First-principles data

Calculations on Mo1 Ni2 Ru2 (Fmm2, no. 42) with PBEsol yield a volume of the conventional unit cell (Z = 4) of 251.7 Å³.
With HSE06, we obtain for Al1 Si1 Sr1 Zn2 (Imm2, no. 44) a cell volume V (Z = 2) of 199.1 Å³.
With r2SCAN, we obtain for Co3 Fe11 Zn2 (Pm-3m, no. 221) a unit cell volume of 188.2 Å³, a number of atoms in the cell of 16 and a volume per atom of 11.76 Å³.
With r2SCAN, we obtain for Cu1 Ge1 Tb1 (P63mc, no. 186) a volume of the conventional unit cell (Z = 2) of 114.2 Å³.
With r2SCAN, we obtain for Cr7 Ge2 Mn1 Si2 W4 (Fmm2, no. 42) a unit cell volume of 842.6 Å³ and a number of formula units Z of 4.
With PBEsol, we obtain for Br1 N1 Na1 Ti1 (R3m, no. 160) a unit cell volume (hexagonal axes) of 189.6 Å³ and a number of formula units Z of 3.
With r2SCAN, we obtain for Pd1 Sn4 (Ccce, no. 68) a cell volume V of 483.5 Å³ and a number of formula units Z of 4.
With PET-OMAD-S (machine-learned potential), we obtain for Bi4 Ir4 S1 Se3 (R3, no. 146) a unit-cell volume (hexagonal axes, 36 atoms) of 734.5 Å³.
Calculations on Li1 Sb2 Tl1 Zn1 (Fmm2, no. 42) with r2SCAN yield a cell volume V (40 atoms) of 1068 Å³.
With r2SCAN+rVV10, we obtain for NiRhGe (Pnma) a unit-cell volume of 152.0 Å³ and a number of formula units Z of 4.
With PBEsol, we obtain for KLaCs2I6 (R3) a volume of the conventional unit cell (hexagonal axes, 30 atoms) of 1537 Å³.
With PBE, we obtain for Ge1 N2 O1 Si1 (Cm, no. 8) a volume of the conventional unit cell of 261.8 Å³, a number of formula units Z of 4 and a volume per atom of 13.09 Å³.